Rh3Sc [I4/mmm] | r2SCAN | formation energy relative to the convex hull 31 meV atom⁻¹ | cohesive energy E_c 5.70 eV/atom | N(E_F) 0.71 per eV per atom | bare Sommerfeld coefficient 6.72 mJ/(mol K²) | ρ 9.90 g/cc